Computed values

formula & space group & method & result \\
\hline
SbRuO3 & R3c & GGA-PBEsol & conventional cell volume (hexagonal axes) 338.1 Å³; number of atoms in the cell 30; volume per atom 11.27 Å³ \\
Mg$_4$CdSSe$_4$ & Imm2 & GGA-PBEsol & conventional cell volume 516.0 Å³; number of formula units Z 2 \\
RhCu2Al4 & Cmmm & DFT-LDA & conventional cell volume (14 atoms) 194.1 Å³; volume per atom 13.87 Å³ \\
MnCoB$_2$ & Pmn2$_1$ & SevenNet-l3i5 (machine-learned potential) & conventional cell volume (8 atoms) 64.39 Å³ \\